Calculated properties

Ca2Au2In3Ga (Cm) by r²SCAN → spectral reflectance R(λ) at 450 nm 62 %, spectral reflectance R(λ) at 550 nm 56 %, spectral reflectance R(λ) at 633 nm 57 %, spectral reflectance R(λ) at 650 nm 57 %
strontium palladium platinum germanide Sr2PdPt4Ge3 (P-4m2) by r²SCAN → spectral reflectance R(λ) at 450 nm 44 %, spectral reflectance R(λ) at 550 nm 55 %, spectral reflectance R(λ) at 633 nm 54 %, spectral reflectance R(λ) at 650 nm 55 %
niobium carbide Nb2C (Pnnm) by r²SCAN → spectral reflectance R(λ) at 450 nm 48 %, spectral reflectance R(λ) at 550 nm 51 %, spectral reflectance R(λ) at 633 nm 51 %, spectral reflectance R(λ) at 650 nm 52 %
HfSn2 (P6222) by r²SCAN → spectral reflectance R(λ) at 450 nm 56 %, spectral reflectance R(λ) at 550 nm 55 %, spectral reflectance R(λ) at 633 nm 59 %, spectral reflectance R(λ) at 650 nm 60 %
calcium rhodium oxide Ca2Rh2O7 (Fd-3m) by r²SCAN → spectral reflectance R(λ) at 450 nm 22 %, spectral reflectance R(λ) at 550 nm 12 %, spectral reflectance R(λ) at 633 nm 15 %, spectral reflectance R(λ) at 650 nm 17 %
V4GeC2Sb (P-6m2) by r²SCAN → spectral reflectance R(λ) at 450 nm 48 %, spectral reflectance R(λ) at 550 nm 52 %, spectral reflectance R(λ) at 633 nm 54 %, spectral reflectance R(λ) at 650 nm 54 %
Sr4Pt3Zn intermetallic (Pmm2) by r²SCAN → spectral reflectance R(λ) at 450 nm 44 %, spectral reflectance R(λ) at 550 nm 45 %, spectral reflectance R(λ) at 633 nm 43 %, spectral reflectance R(λ) at 650 nm 43 %
Mg4In2N (I41/amd) by r²SCAN → spectral reflectance R(λ) at 450 nm 64 %, spectral reflectance R(λ) at 550 nm 58 %, spectral reflectance R(λ) at 633 nm 51 %, spectral reflectance R(λ) at 650 nm 51 %
ZnNb4C2As (P-6m2) by r²SCAN → spectral reflectance R(λ) at 450 nm 48 %, spectral reflectance R(λ) at 550 nm 49 %, spectral reflectance R(λ) at 633 nm 53 %, spectral reflectance R(λ) at 650 nm 54 %
yttrium palladium boride Y2Pd14B5 (I4_1/amd) by r²SCAN → spectral reflectance R(λ) at 450 nm 49 %, spectral reflectance R(λ) at 550 nm 55 %, spectral reflectance R(λ) at 633 nm 56 %, spectral reflectance R(λ) at 650 nm 56 %
La4Rh2Pd intermetallic (I-42d) by r²SCAN → spectral reflectance R(λ) at 450 nm 50 %, spectral reflectance R(λ) at 550 nm 52 %, spectral reflectance R(λ) at 633 nm 53 %, spectral reflectance R(λ) at 650 nm 54 %
CoGa2Al6 intermetallic (P-62m) by r²SCAN → spectral reflectance R(λ) at 450 nm 71 %, spectral reflectance R(λ) at 550 nm 67 %, spectral reflectance R(λ) at 633 nm 69 %, spectral reflectance R(λ) at 650 nm 70 %
CaPtSn4 intermetallic (P2_1/m) by r²SCAN → spectral reflectance R(λ) at 450 nm 62 %, spectral reflectance R(λ) at 550 nm 65 %, spectral reflectance R(λ) at 633 nm 67 %, spectral reflectance R(λ) at 650 nm 67 %
AgIn2 intermetallic (Cmmm) by r²SCAN → spectral reflectance R(λ) at 450 nm 82 %, spectral reflectance R(λ) at 550 nm 83 %, spectral reflectance R(λ) at 633 nm 82 %, spectral reflectance R(λ) at 650 nm 81 %
Nb2P (Pnma) by r²SCAN → spectral reflectance R(λ) at 450 nm 53 %, spectral reflectance R(λ) at 550 nm 56 %, spectral reflectance R(λ) at 633 nm 55 %, spectral reflectance R(λ) at 650 nm 56 %
Ca3Ag2Au intermetallic (Cmmm) by r²SCAN → spectral reflectance R(λ) at 450 nm 51 %, spectral reflectance R(λ) at 550 nm 59 %, spectral reflectance R(λ) at 633 nm 60 %, spectral reflectance R(λ) at 650 nm 61 %
Mg5Ir6Sn intermetallic (Cmmm) by r²SCAN → spectral reflectance R(λ) at 450 nm 48 %, spectral reflectance R(λ) at 550 nm 51 %, spectral reflectance R(λ) at 633 nm 47 %, spectral reflectance R(λ) at 650 nm 46 %
NbPd2Au6 intermetallic (C2/m) by r²SCAN → spectral reflectance R(λ) at 450 nm 66 %, spectral reflectance R(λ) at 550 nm 63 %, spectral reflectance R(λ) at 633 nm 60 %, spectral reflectance R(λ) at 650 nm 59 %